Simulation summary

We ran DFT (r2SCAN) on Ni5Au3 [Cmmm] and found that its density is 13.90 g/cm³, its mean distance to the nearest neighbour is 2.593 Å, its lattice constant a is 7.311 Å, its lattice constant b is 7.669 Å, its lattice constant c is 3.770 Å and its mean distance from the Au site to its 12 nearest neighbours is 2.665 Å.
We ran DFT (r2SCAN) on Th2Tl [I4/mcm] and found that its resistivity rise at 300 K is 0.34 % per K, its resistivity at 77 K is 10 μΩ cm, its resistivity of 8nm wire along best of three axes at 300 K is 47 μΩ cm, its current weighted mean free path at 300 K is 4.4 nm, its Drude lifetime at 300 K is 9.5 fs and its electronic thermal conductivity by Wiedemann Franz at 300 K is 16 W/(m K).
When Zr2TiIn3 [Cmmm] is calculated with DFT (r2SCAN), the field gradient Vzz (Zr) is 4.33 ×10²¹ V/m², the field gradient's asymmetry (Zr) is 0.15, the quadrupole coupling size (Zr) is 18.4 MHz, the highest NQR line (Zr) is 5.51 MHz, the field gradient Vzz (Ti) is 2.00 ×10²¹ V/m² and the field gradient's asymmetry (Ti) is 0.35.
We ran r²SCAN shifted to the HSE06 gap on Ca2TiO4 [I4/mmm] and found that its onset of direct absorption at 1 per μm is 4.54 eV, its calculated onset above band gap is 1.10 eV, its onset of direct absorption at 10 per μm is 4.67 eV, its direct absorption at 589 nm is 0.00 per μm and its efficiency of an ideal solar cell 0.5 μm thick by direct absorption is 0.0 %.